At the PET-MAD-S 1.6+D3(BJ) (machine-learned potential) level, Al4Te3S [Cm, No. 8] shows a cell volume V of 463.4 Å³ and a number of formula units Z of 2.
According to hybrid DFT (HSE06), Na2HgGeS4 [Fmm2] has a cell volume V of 808.5 Å³, a number of atoms in the cell of 32 and a volume per atom of 25.27 Å³.
At the DFT-PBEsol level, LiGa3 [Pm-3m, No. 221] shows a cell volume V of 63.69 Å³ and a number of atoms in the cell of 4.
At the DFT (r2SCAN) level, Gd3Ni8Sn4 [P63mc, No. 186] shows a cell volume V of 506.7 Å³ and a number of atoms in the cell of 30.
According to DFT (r2SCAN), HoAlB4 [P6/mmm, No. 191] has a cell volume V (Z = 1) of 59.88 Å³ and a volume per atom of 9.980 Å³.
At the DFT (r2SCAN) level, Nowotny–Juza LiCdP shows a cell volume V (12 atoms) of 226.1 Å³.
According to DFT (r2SCAN), Z-phase TaCrN [P4/nmm] has a cell volume V of 66.16 Å³ and a number of formula units Z of 2.
At the DFT-PBEsol level, Sr2AuP [R3m, No. 160] shows a cell volume V (hexagonal axes) of 365.0 Å³, a number of formula units Z of 3 and a volume per atom of 30.42 Å³.
According to DFT (r2SCAN), ZnAg [P-3m1, No. 164] has a cell volume V (Z = 2) of 63.04 Å³ and a volume per atom of 15.76 Å³.
According to PET-OMat-S (machine-learned potential), InGaN2 [P3m1, No. 156] has a cell volume V of 55.62 Å³ and a number of formula units Z of 1.
At the hybrid DFT (HSE06) level, RbOsF6 [R-3, No. 148] shows a cell volume V (hexagonal axes, Z = 3) of 419.8 Å³.
According to DFT-PBE, Hf2TiVO8 [Pm, No. 6] has a cell volume V (12 atoms) of 222.9 Å³.
At the rev-vdW-DF2 level, 2H-tantalum disulfide shows a cell volume V of 113.6 Å³, a number of atoms in the cell of 6 and a volume per atom of 18.94 Å³.
According to r2SCAN+rVV10, Cs2Er2PuS6 [C2/m] has a cell volume V (22 atoms) of 668.6 Å³.
According to PET-MAD-S 1.6 (machine-learned potential), Cd4ZnS5 [I-4m2, No. 119] has a cell volume V of 482.0 Å³, a number of formula units Z of 2 and a volume per atom of 24.10 Å³.
According to SevenNet-l3i5 (machine-learned potential), ZnGaAlO4 [Imma, No. 74] has a cell volume V of 287.6 Å³, a number of formula units Z of 4 and a volume per atom of 10.27 Å³.